DFT results

Calculations on intermetallic Sr3LaBi2 (Immm, No. 71) with vdW-DF yield a density of states within about 0.4 eV of the Fermi energy of 0.779 states/eV per atom.
Calculations on Ce2Fe15Ga2 (R-3m) with PBE yield a formation energy of -0.04 eV atom⁻¹.
Calculations on palladium nickel germanide (PdNiGe2) (Pmn2_1, No. 31) (under uniaxial strain of -2.4% in the [010] direction) with PBEsol yield a V/N of 14.5 Å³ per atom.
Calculations on copper selenide (Cu2Se) (P4_32_12, No. 96) with r2SCAN yield a magnetic moment of 0.00 μ_B/atom.
Calculations on WSiC2 (R3m, No. 160) with r2SCAN yield a basal-plane resistivity scaling figure of merit (ρ0λ) of 13.38 10⁻¹⁶ Ω m² and an out-of-plane (c-axis) ρλ product of 27.32 10⁻¹⁶ Ω m².
With r2SCAN, we obtain for thallium calcium fluoride (Tl4CaF6) (R-3, No. 148) an ion-clamped dielectric constant of 3.12, a minimum optical vibrational frequency of 38 1/cm and a maximum phonon frequency ω_max of 402 1/cm.
Calculations on indium sulfide (In2S3) (Pmmn, No. 59) with PBE yield a density of 3.58 g cm⁻³, an E_compound − E_competing phases of 48 meV atom⁻¹ and a cohesive energy of 3.27 eV atom⁻¹. Experiment gives In2S3 (I41/amd) a cohesive energy of 3.45 eV per atom (heats of formation). Experiment gives In2S3 (β, I41/amd) a density of 4.613 g/cm³ (single crystal).
Calculations on gold nickel oxide (AuNiO2) (P-4m2, No. 115) (under uniaxial strain of +3.6% in the [110] direction) with WC yield a density of states within about 0.2 eV of the Fermi energy of 0.685 states/eV per atom.
With r2SCAN, we obtain for cesium thallium aluminum fluoride (Cs2TlAlF6) (Fm-3m, No. 225) a formation energy of -3.21 eV atom⁻¹.
With r2SCAN, we obtain for SrPtCd2 (Cmcm) a formation energy of -0.61 eV atom⁻¹.
Calculations on SiCl2 (Pnma, No. 62) with optB86b-vdW yield a density of 1.93 g cm⁻³ and an E_compound − E_competing phases of 69 meV atom⁻¹.
With PBE, we obtain for rutile ZnF2 a formation energy of -2.29 eV atom⁻¹. As measured, it has a formation enthalpy of -764 kJ/mol (298 K).
With PBEsol, we obtain for PdAuSn8 (C222) (remark: doubtful: it includes the strain energy of another functional's geometry) a formation energy of -0.21 eV atom⁻¹.
Calculations on niobium oxide (NbO) (Pm-3m, No. 221) (under 3 GPa pressure) with PET-OMAD-S (machine-learned potential) yield a bulk modulus B0 of 251 GPa.
Calculations on ordered Zr0.25Hf0.75Si (Pm, No. 6) (in the ZrTi3Si4 lattice) with LDA yield a density of states within about 0.2 eV of the Fermi energy of 0.227 states/eV per atom.
With PBEsol, we obtain for Ge31P (I-43m) an a of 11.38 Å.